Calculations on CsRb3Pb4Br12 in Pm with PBEsol yield a unit cell volume of 703.5 Å³, a number of formula units Z of 1 and a volume per atom of 35.18 Å³. Calculations on Zn3As2 in P42/nmc with rev-vdW-DF2 yield a unit cell volume (Z = 8) of 828.4 Å³. With MS-B86bl, we obtain for Y2PtNi in P4/mmm a unit cell volume of 81.23 Å³, a number of formula units Z of 1 and a volume per atom of 20.31 Å³. Calculations on tetragonal LuIn2Ga in P4/mmm, #123 with PBE yield a unit cell volume (4 atoms) of 90.14 Å³. With r2SCAN, we obtain for orthorhombic Al3B8 in Immm, #71 a unit cell volume of 196.2 Å³, a number of formula units Z of 2 and a volume per atom of 8.920 Å³. With SevenNet-0 (machine-learned potential), we obtain for rhombohedral Ba2Mg3Al in R-3m, #166 a unit cell volume (hexagonal axes, 18 atoms) of 559.4 Å³. Calculations on AlGeSe in C2/m with r²SCAN+D3(BJ) yield a unit cell volume of 289.6 Å³ and a number of atoms in the cell of 12. With r2SCAN, we obtain for tetragonal Ti2CO2 in I-4m2, #119 a unit cell volume of 128.3 Å³, a number of atoms in the cell of 10 and a volume per atom of 12.83 Å³. With MACE-MPA-0 (machine-learned potential), we obtain for tetragonal Mn3IrN in P-4m2, #115 (remark: doubtful) a unit cell volume of 55.35 Å³, a number of formula units Z of 1 and a volume per atom of 11.07 Å³. Calculations on Ge3SiO8 in P2/m with PBEsol yield a unit cell volume (12 atoms) of 109.1 Å³. Calculations on hexagonal NaNbS2 in P-6m2, #187 with r²SCANh+SOC yield a unit cell volume (4 atoms) of 71.43 Å³. With PBEsol, we obtain for BaSrPt2Ga2 in P-3m1 a unit cell volume of 146.1 Å³ and a number of formula units Z of 1. Calculations on trigonal BaZn2As2 in P-3m1, #164 with PBE yield a unit cell volume (Z = 1) of 123.1 Å³. With HSE06, we obtain for stannite-type Cu2HgSiTe4 a unit cell volume (Z = 2) of 450.9 Å³. Calculations on monoclinic WSbO5 in P21, #4 with r²SCAN+rVV10 yield a unit cell volume (Z = 8) of 697.8 Å³ and a volume per atom of 12.46 Å³. Calculations on rhombohedral AgCo3Pd2Se8 in R3m, #160 with r2SCAN yield a unit cell volume (hexagonal axes, Z = 3) of 809.3 Å³ and a volume per atom of 19.27 Å³. With GAM, we obtain for orthorhombic In3GaAs2Sb2 in Pmm2, #25 a unit cell volume of 264.1 Å³, a number of atoms in the cell of 8 and a volume per atom of 33.01 Å³. Calculations on monoclinic Tl2Bi2TeSe3 in Cm, #8 with PET-OMAD-S (machine-learned potential) yield a unit cell volume of 477.3 Å³ and a number of atoms in the cell of 16. With GFN1-xTB (tight binding), we obtain for orthorhombic Al4PAs3 in Pmm2, #25 a unit cell volume of 172.3 Å³ and a number of atoms in the cell of 8. With vdW-DF3-opt2, we obtain for orthorhombic Sr2Zn4AlGaGe2 in Amm2, #38 a unit cell volume (20 atoms) of 399.9 Å³. With r2SCAN, we obtain for Cu2SnBi in P3m1 a unit cell volume of 320.4 Å³, a number of formula units Z of 4 and a volume per atom of 20.02 Å³. Calculations on hexagonal MgMn6Al3As3 in P-6m2, #187 with PET-OMat-S (machine-learned potential) yield a unit cell volume of 186.9 Å³ and a number of atoms in the cell of 13. Calculations on monoclinic InGa2Te3 in Cm, #8 with r²SCAN+D3(BJ) yield a unit cell volume of 775.0 Å³ and a number of atoms in the cell of 24. Calculations on monoclinic Mg4HfSnO8 in P2/m, #10 with r2SCAN yield a unit cell volume (14 atoms) of 155.9 Å³ and a volume per atom of 11.14 Å³.